Simulation summary

When NbSe2Br2 (space group P-1) is calculated with r2SCAN+D3(BJ), the conventional cell volume (Z = 2) is 260.8 Å³.